DFT results

| Crystal | Space group | Theory | Result |
|---|---|---|---|
| Ti4AuInC2 | P-6m2 | DFT-r2SCAN | states at Fermi level with spin-orbit coupling 0.73 per eV per atom |
| Ir4Ti4Zr5 | I4/m, #87 | DFT-r2SCAN | states at Fermi level with spin-orbit coupling 0.71 per eV per atom; cohesive energy with spin-orbit coupling 6.25 eV/atom |
| Pt7Pd | Fm-3m, #225 | DFT-r2SCAN | states at Fermi level with spin-orbit coupling 1.73 per eV per atom |
| Th2U2N7 | Fd-3m | DFT-r2SCAN | states at Fermi level with spin-orbit coupling 0.44 per eV per atom |
| MnHfN2 | I41/amd | DFT-r2SCAN | states at Fermi level with spin-orbit coupling 0.16 per eV per atom; cohesive energy with spin-orbit coupling 6.03 eV/atom |
| Tl18ZnNa14K6 | Pm-3, #200 | DFT-r2SCAN | states at Fermi level with spin-orbit coupling 0.015 per eV per atom |
| Pd6AcRbO8 | Pm-3, #200 | DFT-r2SCAN | states at Fermi level with spin-orbit coupling 0.16 per eV per atom |
| CuHf2As | P2_1/m, #11 | DFT-r2SCAN | states at Fermi level with spin-orbit coupling 0.52 per eV per atom |
| PtSrP2 | P2/m, #10 | DFT-r2SCAN | states at Fermi level with spin-orbit coupling 0.08 per eV per atom |
| IrRhHfMg | F-43m, #216 | DFT-r2SCAN | states at Fermi level with spin-orbit coupling 0.11 per eV per atom; cohesive energy with spin-orbit coupling 5.76 eV/atom |
| Pt7Ca10Si3 | P6_3/mcm, #193 | DFT-r2SCAN | states at Fermi level with spin-orbit coupling 0.23 per eV per atom; cohesive energy with spin-orbit coupling 4.51 eV/atom |
| Ir3Mg2Ge | R-3m, #166 | DFT-r2SCAN | states at Fermi level with spin-orbit coupling 0.88 per eV per atom |
| Ir9Y2La | R-3m, #166 | DFT-r2SCAN | states at Fermi level with spin-orbit coupling 0.91 per eV per atom; cohesive energy with spin-orbit coupling 6.44 eV/atom |
| Ir3Cu | C2/m | DFT-r2SCAN | states at Fermi level with spin-orbit coupling 0.73 per eV per atom; cohesive energy with spin-orbit coupling 5.72 eV/atom |
| PtTaGe | Pnma, #62 | DFT-r2SCAN | states at Fermi level with spin-orbit coupling 0.45 per eV per atom |
| SnRh8Ge2 | Immm, #71 | DFT-r2SCAN | states at Fermi level with spin-orbit coupling 0.86 per eV per atom |
| Au3Rh2Zr3 | P-62m, #189 | DFT-r2SCAN | states at Fermi level with spin-orbit coupling 0.58 per eV per atom |
| InAuZr6 | Pm-3, #200 | DFT-r2SCAN | states at Fermi level with spin-orbit coupling 0.89 per eV per atom |
| AlAu3Sr2 | Pmm2, #25 | DFT-r2SCAN | states at Fermi level with spin-orbit coupling 0.55 per eV per atom |
| Bi2FeHf6 | P-62m, #189 | DFT-r2SCAN | states at Fermi level with spin-orbit coupling 0.60 per eV per atom |
| Zr2MnIr3Si4 | P-4m2 | DFT-r2SCAN | states at Fermi level with spin-orbit coupling 0.37 per eV per atom; cohesive energy with spin-orbit coupling 6.11 eV/atom |
| Ni2La7Te2 | Imm2, #44 | DFT-r2SCAN | states at Fermi level with spin-orbit coupling 0.82 per eV per atom |
| TaPd2Pt | I4/mmm | DFT-r2SCAN | states at Fermi level with spin-orbit coupling 0.39 per eV per atom |
| Li2MnUTe4 | P2/m | r2SCAN+rVV10 | states at Fermi level with spin-orbit coupling 0.26 per eV per atom |